First-principles data

At the PBE+D3(BJ) level, SZn (P3m1, trigonal) shows a unit cell volume (2 atoms) of 51.87 Å³. According to DFT-r2SCAN, Ba2Au3Pb4As (P-4m2) has a unit cell volume of 290.6 Å³ and a number of atoms in the cell of 10.